According to hybrid DFT (HSE06), orthorhombic yttrium indate has a unit cell volume of 257.6 Å³, a number of formula units Z of 4 and a volume per atom of 12.88 Å³.
At the r2SCAN+SOC level, C11b molybdenum digermanide shows a volume of the conventional unit cell of 90.24 Å³ and a number of atoms in the cell of 6.